First-principles data

r2SCAN meta-GGA gives cubic ScTaFe$_{4}$ [F$\bar{4}$3m] an unscreened Drude plasma energy of 3.84 eV, a first (lowest) plasmon energy of 9.52 eV, a plasmonic figure of merit −ε′/ε″ at 633 nm of 0.03, an α$_{s}$ (opaque sample) of 41 %, a visible light transmission (VLT) through a 10 nm film of 16 % and a mean interband ε″ (800–2500 nm) of 34. r²SCAN+rVV10 predicts that the (010) surface plane of monoclinic Mg$_{2}$CdTe$_{3}$ [Cc] (MgCdTe$_{2}$-terminated, with Mg$_{2}$Te$_{2}$ beneath, from the bulk band edges) has a surface ionization energy of 6.01 eV. r²SCAN+U+rVV10 predicts that monoclinic Co(AsF$_{3}$)$_{2}$(AsF$_{6}$)$_{2}$ [P2$_{1}$/c] has a spin splitting between the valence band edges of 0.45 eV and a conduction band edge splitting ΔE$_{c}$ between spin channels of 0.89 eV. HSE06 hybrid DFT gives monoclinic K$_{2}$YSbTe$_{4}$ [P2/m] a calculated bandgap energy of 1.74 eV. r2SCAN meta-GGA gives Ba3Ag11 [Immm] an unscreened Drude plasma energy of 4.03 eV, a lowest principal unscreened plasma frequency of 3.50 eV, a first (lowest) plasmon energy of 7.63 eV, a plasmonic figure of merit −ε′/ε″ at 633 nm of 0.75, an α$_{s}$ (opaque sample) of 35 % and a visible light transmission (VLT) through a 10 nm film of 38 %. r2SCAN meta-GGA predicts that hexagonal ScRuGe [P$\bar{6}$2m] has a plasma frequency along the a axis of 0.65 eV and a c-axis plasma frequency of 4.9 eV. r²SCAN+U predicts that CoP4O11 [P-1] has a Bader volume averaged over Co sites of 9.3 Å^3, a Bader volume averaged over P sites of 2.9 Å^3 and a Bader volume averaged over O sites of 16.1 Å^3. r²SCAN+rVV10 gives V2MoO8 [Cmm2] a magnitude of the Mo quadrupole coupling constant of 6.89 MHz and a position of the highest-frequency peak in the molybdenum NQR spectrum of 2.05 MHz. r2SCAN meta-GGA predicts that tetragonal Zr$_{2}$TiN$_{3}$ [I4/mmm] has a V$_{zz}$ at the Zr nucleus of 1.91 ×10²¹ V/m², an EFG asymmetry parameter η at the Zr site of 0.00, a magnitude of the Zr quadrupole coupling constant of 8.13 MHz, a position of the highest-frequency peak in the zirconium NQR spectrum of 2.44 MHz, a V$_{zz}$ at the Ti nucleus of -2.51 ×10²¹ V/m² and an EFG asymmetry parameter η at the Ti site of 0.00. PBEsol+DMFT at 600 K with a fixed double counting predicts that cubic Mn$_{3}$TiTe$_{4}$ [P$\bar{4}$3m] (double counting: fixed, bands: pbesol, kelvin: 600) has a magnetic-ion PDOS normalized to the total DOS at the poorer DMFT gap edge (0 when the gap is absent or determined by a wide band) of 0.00 % and a DMFT average long-lived local moment per Mn atom of 4.31 μ_B. r2SCAN meta-GGA gives CsPaUO6 [Imma] a m$_{e}$*[010] of 10 mₑ. r2SCAN meta-GGA predicts that orthorhombic Ti$_{2}$ZnN [Cmcm] has a mean interband contribution to Im ε between 800 and 2500 nm of 34.2, a mean absorption cross section per unit volume of a small sphere in water at wavelengths from 700 to 1350 nm of 5.0 μm² per μm³ and a mean absorption cross section per unit volume of a small sphere in water at wavelengths from 400 to 700 nm of 15.7 μm² per μm³.